Computed values

BaSrZn2F8 (space group I-4) by r2SCAN meta-GGA -> vibrational entropy S$_{vib}$ at T = 50 K 43 J/(mol K), vibrational entropy S$_{vib}$ at T = 100 K 125 J/(mol K), vibrational entropy S$_{vib}$ at T = 200 K 263 J/(mol K), vibrational entropy S$_{vib}$ at T = 298 K 364 J/(mol K), vibrational entropy S$_{vib}$ at T = 600 K 559 J/(mol K), vibrational entropy S$_{vib}$ at T = 1000 K 709 J/(mol K)
Pt16Sn16S15 (space group R3) by r2SCAN, harmonic, at constant volume -> isochoric heat capacity at 298 K from r2SCAN harmonic lattice dynamics 1090 J/(mol K)
EuIn₂P₂ (europium indium phosphide) (space group P6₃/mmc) by r2SCAN+rVV10 -> ΔE$_{hull}$ 0.0 meV atom⁻¹, atomization energy per atom 3.75 eV per atom, Fermi-level density of states 0.03 per eV per atom, γ$_{band}$ 0.40 mJ/(mol K²), crystal density 5.84 g/cm^3; vs lab value: density 5.799 g/cm³ (hexagonal, single crystal, 90 K, X-ray density from lattice parameters)
Ba2Au2BiAs (space group P-6m2) by r2SCAN+rVV10 -> ΔE$_{hull}$ 34 meV atom⁻¹, atomization energy per atom 3.91 eV per atom, Fermi-level density of states 0.06 per eV per atom, γ$_{band}$ 0.84 mJ/(mol K²), crystal density 8.85 g/cm^3, ΔH$_f$ (incl. SOC) -0.952 eV per atom
YNb3S6 (space group P63/mcm) by r2SCAN meta-GGA -> vibrational entropy S$_{vib}$ at T = 50 K 13 J/(mol K), vibrational entropy S$_{vib}$ at T = 100 K 55 J/(mol K), vibrational entropy S$_{vib}$ at T = 200 K 155 J/(mol K), vibrational entropy S$_{vib}$ at T = 298 K 235 J/(mol K), vibrational entropy S$_{vib}$ at T = 600 K 397 J/(mol K), vibrational entropy S$_{vib}$ at T = 1000 K 521 J/(mol K)
Y$_2$Sc$_2$CBi$_2$ (space group I4/mmm, tetragonal) by r2SCAN meta-GGA -> ΔE$_{hull}$ 0.0 meV atom⁻¹, atomization energy per atom 4.99 eV per atom, Fermi-level density of states 0.52 per eV per atom, γ$_{band}$ 8.54 mJ/(mol K²), crystal density 7.02 g/cm^3, ΔH$_f$ (incl. SOC) -0.899 eV per atom
melt-quenched amorphous Zn$_{0.53}$Sn$_{0.39}$Ga$_{0.08}$O$_{1.43}$ by r2SCAN+rVV10 (remark: a learned potential made the glass) -> S$_{vib}$(300 K) 2.57 k_B per atom, zero-point energy 63.6 meV atom⁻¹
NiCuS$_2$ (space group I$\bar{4}$2d, tetragonal) by r2SCAN meta-GGA -> ΔE$_{hull}$ 29 meV atom⁻¹, atomization energy per atom 3.98 eV per atom, Fermi-level density of states 0.62 per eV per atom, γ$_{band}$ 5.84 mJ/(mol K²), crystal density 4.58 g/cm^3
Y4RuCu3 (space group P4/mmm) by r2SCAN meta-GGA -> ΔE$_{hull}$ 13 meV atom⁻¹, atomization energy per atom 4.57 eV per atom, Fermi-level density of states 0.62 per eV per atom, γ$_{band}$ 11.60 mJ/(mol K²), crystal density 6.56 g/cm^3
amorphous Ta71Si24Al5 oxide by r2SCAN+rVV10 (remark: a learned potential made the glass) -> S$_{vib}$(300 K) 2.26 k_B per atom, zero-point energy 79.9 meV atom⁻¹
Al$_2$ZnSe$_2$S$_2$ (space group C2, monoclinic) by r2SCAN meta-GGA -> heat capacity C$_v$ at 50 K 39.9 J/(mol K), heat capacity C$_v$ at 100 K 86.1 J/(mol K), heat capacity C$_v$ at 200 K 135.1 J/(mol K), heat capacity C$_v$ at 298 K 154.0 J/(mol K), heat capacity C$_v$ at 600 K 168.7 J/(mol K), heat capacity C$_v$ at 1000 K 172.2 J/(mol K)
AlGa$_2$Pt$_2$ (space group P$\bar{3}$m1, trigonal) by r2SCAN meta-GGA -> ΔE$_{hull}$ 29 meV atom⁻¹, atomization energy per atom 4.92 eV per atom, Fermi-level density of states 0.18 per eV per atom, γ$_{band}$ 2.10 mJ/(mol K²), crystal density 11.44 g/cm^3, ΔH$_f$ (incl. SOC) -0.771 eV per atom
cubic perovskite SrNbO3 (space group Pm-3m) by PBEsol+DMFT -> Sommerfeld coefficient 4.165 mJ/(mol K²)
Zr2Pt2Zn15 (space group R-3m) by r2SCAN meta-GGA -> ΔE$_{hull}$ 38 meV atom⁻¹, atomization energy per atom 2.67 eV per atom, Fermi-level density of states 0.30 per eV per atom, γ$_{band}$ 13.3 mJ/(mol K²), crystal density 9.16 g/cm^3, ΔH$_f$ (incl. SOC) -0.302 eV per atom
TmAgTe₂ (thulium silver telluride) (space group P-42₁m) by r2SCAN+rVV10 -> heat capacity C$_v$ at 50 K 56.8 J/(mol K), heat capacity C$_v$ at 100 K 84.4 J/(mol K), heat capacity C$_v$ at 200 K 95.6 J/(mol K), heat capacity C$_v$ at 298 K 97.6 J/(mol K), heat capacity C$_v$ at 600 K 99.2 J/(mol K), heat capacity C$_v$ at 1000 K 99.6 J/(mol K)
Co$_2$Ir$_3$Ru$_2$ (space group C2/m, monoclinic), (100) facet, 4.3 Å film by PBEsol+DMFT -> Sommerfeld coefficient 80.50 mJ/(mol K²)
melt-quenched amorphous Sb$_{0.28}$Te$_{0.2}$Se$_{0.52}$ by r2SCAN+rVV10 (remark: a learned potential made the glass) -> S$_{vib}$(300 K) 5.59 k_B per atom, zero-point energy 20.5 meV atom⁻¹
AuNi$_4$Sc (space group F$\bar{4}$3m, cubic) by r2SCAN meta-GGA -> ΔE$_{hull}$ 0.0 meV atom⁻¹, atomization energy per atom 4.72 eV per atom, Fermi-level density of states 0.85 per eV per atom, γ$_{band}$ 12.00 mJ/(mol K²), crystal density 10.23 g/cm^3, ΔH$_f$ (incl. SOC) -0.384 eV per atom
W2Si3O12 (space group C2/c) by a learned potential, harmonic, at constant volume, without any electrons' part, on a structure that the potential relaxed and DFT didn't -> MLIP harmonic C$_V$(298 K) 270 J/(mol K)
AgCo$_3$Ru (space group R3m, rhombohedral) by PBEsol+DMFT -> Sommerfeld coefficient 60.10 mJ/(mol K²)
BiB2O4(OH) (space group P31) by r2SCAN meta-GGA -> vibrational entropy S$_{vib}$ at T = 50 K 13.5 J/(mol K), vibrational entropy S$_{vib}$ at T = 100 K 36.9 J/(mol K), vibrational entropy S$_{vib}$ at T = 200 K 82.8 J/(mol K), vibrational entropy S$_{vib}$ at T = 298 K 125.1 J/(mol K), vibrational entropy S$_{vib}$ at T = 600 K 232.2 J/(mol K), vibrational entropy S$_{vib}$ at T = 1000 K 330.3 J/(mol K)
Tm₆FeSb₂ (thulium iron antimonide) (space group P-62m) by r2SCAN+rVV10 -> ΔE$_{hull}$ 0.0 meV atom⁻¹, Fermi-level density of states 0.59 per eV per atom, γ$_{band}$ 12.60 mJ/(mol K²), crystal density 9.55 g/cm^3, total mag. moment w/o 4f contribution 0.67 μB per formula unit, ΔH$_f$ (incl. SOC) -0.646 eV per atom
Cu$_{10}$Sn$_3$ co-doped with Au (4 of 20 Cu sites) and Zn (1 of 6 Sn sites) by r2SCAN meta-GGA -> relative formation volume -6.22 %, formation energy (E$_{form}$) -0.0225 eV/atom, decomposition energy (compound minus competing phases) 0.050 eV/atom
ZrTiCu2Ge4 (space group P4mm) by r2SCAN meta-GGA -> ΔE$_{hull}$ 15 meV atom⁻¹, atomization energy per atom 4.63 eV per atom, Fermi-level density of states 0.44 per eV per atom, γ$_{band}$ 8.32 mJ/(mol K²), crystal density 7.37 g/cm^3